{"formula": "RbTiBr₃", "sg": "P6₃/mmc", "case": "-0.8% (112̄0) biaxial strain", "xc": "PBEsol+DMFT", "Sommerfeld constant [mJ/(mol K²)]": 56.45}
{"formula": "Co₃Ni", "sg": "R3̄m", "xc": "PBEsol+DMFT", "Sommerfeld constant [mJ/(mol K²)]": 62.64}
{"formula": "InAlSe2", "sg": "I4/mcm", "xc": "r2SCAN+rVV10", "vibrational contribution to the entropy at 50 K [J/(mol K)]": 24.8, "vibrational contribution to the entropy at 100 K [J/(mol K)]": 61.6, "vibrational contribution to the entropy at 200 K [J/(mol K)]": 114.4, "vibrational contribution to the entropy at 298 K [J/(mol K)]": 150.0, "vibrational contribution to the entropy at 600 K [J/(mol K)]": 216.8, "vibrational contribution to the entropy at 1000 K [J/(mol K)]": 267.2}
{"formula": "TaNbW₂C₂", "sg": "Pm", "xc": "PBEsol+DMFT", "Sommerfeld constant [mJ/(mol K²)]": 5.796}
{"formula": "Nb₅C₂", "sg": "C2/c", "xc": "r2SCAN", "ΔE_hull [meV per atom]": 89, "cohesive energy per atom [eV per atom]": 7.19, "density of states at the Fermi level [per eV per atom]": 0.55, "γ_band [mJ/(mol K²)]": 9.10, "mass density [g/cm3]": 7.83}
{"formula": "amorphous Hf₀.₅Lu₀.₃₉Si₀.₁₁O₀.₇₇₅N₀.₆₈₇", "xc": "r2SCAN+rVV10", "remark": "a learned potential made the glass", "vibrational entropy at 300 K [k_B per atom]": 2.57, "ZPVE [meV per atom]": 68.1}
{"formula": "CrNi₃S₄", "sg": "P4̄3m", "xc": "PBEsol+DMFT", "Sommerfeld constant [mJ/(mol K²)]": 38.088}
{"formula": "Sr₂LaTaN₄", "sg": "Pmn2₁", "xc": "r2SCAN", "isochoric heat capacity C_V at T = 50 K [J/(mol K)]": 41.6, "isochoric heat capacity C_V at T = 100 K [J/(mol K)]": 86.4, "isochoric heat capacity C_V at T = 200 K [J/(mol K)]": 136.8, "isochoric heat capacity C_V at T = 298 K [J/(mol K)]": 162.4, "isochoric heat capacity C_V at T = 600 K [J/(mol K)]": 188.0, "isochoric heat capacity C_V at T = 1000 K [J/(mol K)]": 195.2}